First-principles data

compound  symmetry  theory  result
Al7Au3Er  R-3c  r²SCAN  nearest neighbours (Au–Al) 2.57 Å; nearest neighbours (Er–Au) 3.22 Å
AgO5SeTl  C2/c  r²SCAN  nearest neighbours (Se–O) 1.65 Å; nearest neighbours (Tl–O) 2.03 Å; nearest neighbours (Ag–O) 2.25 Å